First-principles data

| crystal | symmetry | theory | result |
|---|---|---|---|
| Zr5Mn3 | P4/mmm | DFT (LDA) | conventional cell volume 131.8 Å³; number of atoms in the cell 8 |
| YZrIn2 | Fm-3m | WC | conventional cell volume 378.3 Å³; number of formula units Z 4 |
| cubic antiperovskite Ba3NAs | - | PBE+D3(BJ) | conventional cell volume 162.0 Å³; number of atoms in the cell 5 |
| EuMn2Zn10 | Cmcm | PBE+U | conventional cell volume (Z = 4) 857.0 Å³ |
| Ni8Pd2Cu | P-1, triclinic | DFT-r2SCAN | conventional cell volume 126.4 Å³; number of atoms in the cell 11; volume per atom 11.49 Å³ |
| Sc2HfN | Immm, orthorhombic | DFT-r2SCAN | conventional cell volume (8 atoms) 145.0 Å³ |
| Ta2Nb4MoW5 | Cm | DFT-HSE06 | conventional cell volume 399.0 Å³; number of atoms in the cell 24 |
| Pb4Mg2Nb3SbO20 | Amm2 | DFT-r2SCAN | conventional cell volume (Z = 2) 752.4 Å³ |
| Ge2SeTe | R-3m | PET-OMAD-S (machine-learned potential) | conventional cell volume (hexagonal axes, 12 atoms) 282.9 Å³ |
| Sr3O2(SO4) | C2/m, monoclinic | DFT-r2SCAN | conventional cell volume 2466 Å³; number of atoms in the cell 160 |
| Ga2NP | Cm, monoclinic | PBEsol+D3 | conventional cell volume 246.8 Å³; number of formula units Z 4 |
| OsSe2 (osmium diselenide) | P42/mnm, tetragonal | DFT-PBEsol | conventional cell volume 120.5 Å³; number of atoms in the cell 6 |
| YCo2Ge2 | I4/mmm, tetragonal | PET-OMat-S (machine-learned potential) | conventional cell volume 158.7 Å³; number of formula units Z 2 |
| ordered Mg0.4Zn0.6Se0.4Te0.6 | R3m, rhombohedral | MACE-MPA-0+D3(BJ) (machine-learned potential) | conventional cell volume (hexagonal axes) 833.6 Å³; number of atoms in the cell 30; volume per atom 27.79 Å³ |
| hexagonal diamond (carbon) | - | SCAN | conventional cell volume (4 atoms) 22.54 Å³ |
| MnVN | P4/nmm, tetragonal | DFT-r2SCAN | conventional cell volume 61.62 Å³; number of atoms in the cell 6 |
| spinel zinc manganite | - | rev-vdW-DF2 | conventional cell volume (28 atoms) 303.0 Å³ |
| Ba2LaInO5 | Pna21, orthorhombic | DFT-r2SCAN | conventional cell volume (Z = 4) 641.2 Å³ |
| Mo3S4 | R-3, rhombohedral | SOGGA | conventional cell volume (hexagonal axes) 772.8 Å³; number of formula units Z 6 |
| TiV2Cu | P4mm, tetragonal | DFT-PBEsol | conventional cell volume 53.73 Å³; number of atoms in the cell 4 |
| Ti2Co3Ge | P63/mmc | DFT-r2SCAN | conventional cell volume 149.5 Å³; number of formula units Z 2 |
| La3Bi2Se | Immm | DFT-HSE06 | conventional cell volume (12 atoms) 404.1 Å³ |
| Li2Al | Cmmm, orthorhombic | DFT-r2SCAN | conventional cell volume 196.3 Å³; number of atoms in the cell 12; volume per atom 16.36 Å³ |
| CaYPTe | R3m, rhombohedral | DFT-PBEsol | conventional cell volume (hexagonal axes, 12 atoms) 315.7 Å³ |